DFT results

* Sc2Se (Cmcm): r2SCAN meta-GGA ⟨q_Bader⟩(Sc) 0.75 e, ⟨q_Bader⟩(Se) -1.50 e
* C6H4AgN5 (P-1): r2SCAN+rVV10 ⟨q_Bader⟩(Ag) 0.65 e, ⟨q_Bader⟩(C) 0.35 e, ⟨q_Bader⟩(N) -0.62 e, ⟨q_Bader⟩(H) 0.09 e
* La2MnPd3As4 (P-4m2): r2SCAN meta-GGA ⟨q_Bader⟩(La) 1.63 e, ⟨q_Bader⟩(Mn) 0.74 e, ⟨q_Bader⟩(Pd) -0.50 e, ⟨q_Bader⟩(As) -0.63 e
* C16H12N4O2S (P-1): r2SCAN+rVV10 ⟨q_Bader⟩(O) -0.52 e, ⟨q_Bader⟩(N) -0.91 e, ⟨q_Bader⟩(S) 1.50 e
* BaSrPtAu (P3m1): r2SCAN meta-GGA ⟨q_Bader⟩(Ba) 1.18 e, ⟨q_Bader⟩(Sr) 1.32 e, ⟨q_Bader⟩(Pt) -1.39 e, ⟨q_Bader⟩(Au) -1.11 e
* Sc2Co2Ge (C2/c): r2SCAN meta-GGA ⟨q_Bader⟩(Sc) 1.51 e, ⟨q_Bader⟩(Co) -1.03 e, ⟨q_Bader⟩(Ge) -0.95 e
* Tl3CeBi2S6 (C2/m): r2SCAN+rVV10 ⟨q_Bader⟩(Tl) 0.60 e, ⟨q_Bader⟩(Ce) 1.86 e, ⟨q_Bader⟩(Bi) 1.36 e, ⟨q_Bader⟩(S) -1.06 e
* Pa2Br8F (Immm): r2SCAN+rVV10 ⟨q_Bader⟩(Pa) 2.48 e, ⟨q_Bader⟩(Br) -0.53 e, ⟨q_Bader⟩(F) -0.75 e
* CrPd3H (Pm-3m): r2SCAN meta-GGA ⟨q_Bader⟩(Cr) 0.98 e, ⟨q_Bader⟩(Pd) -0.30 e, ⟨q_Bader⟩(H) -0.08 e
* Sr4MgAg3 (Pmm2): r2SCAN meta-GGA ⟨q_Bader⟩(Sr) 1.24 e, ⟨q_Bader⟩(Mg) -0.27 e, ⟨q_Bader⟩(Ag) -1.56 e
* Y5Au2Bi (I4/mcm): r2SCAN meta-GGA ⟨q_Bader⟩(Y) 1.47 e, ⟨q_Bader⟩(Au) -2.49 e, ⟨q_Bader⟩(Bi) -2.10 e
* Mg3As2 (R-3c): r2SCAN meta-GGA ⟨q_Bader⟩(Mg) 1.61 e, ⟨q_Bader⟩(As) -2.41 e
* Fe5Te4 (C2/m): r2SCAN meta-GGA ⟨q_Bader⟩(Fe) 0.41 e, ⟨q_Bader⟩(Te) -0.51 e
* Y6InAl (P4/mmm): r2SCAN meta-GGA ⟨q_Bader⟩(Y) 0.76 e, ⟨q_Bader⟩(In) -2.29 e, ⟨q_Bader⟩(Al) -2.28 e
* FePd4Cu3 (P4/mmm): r2SCAN meta-GGA ⟨q_Bader⟩(Fe) 0.82 e, ⟨q_Bader⟩(Pd) -0.36 e, ⟨q_Bader⟩(Cu) 0.21 e
* Tl2ScInI6 (R3): r2SCAN+rVV10 ⟨q_Bader⟩(Tl) 0.63 e, ⟨q_Bader⟩(Sc) 1.80 e, ⟨q_Bader⟩(In) 0.66 e, ⟨q_Bader⟩(I) -0.62 e